DFT results

Within r2SCAN+rVV10, amorphous Si0.79Ba0.21O0.53N0.84 (remark: a learned potential made the glass) is found to have a density of 3.554 g/cm³, a Young's modulus of 113.618 GPa, a mean coordination of the cations of 4.671, a mean bond length of 2.090 Å and a formation energy of -1.854 eV/atom.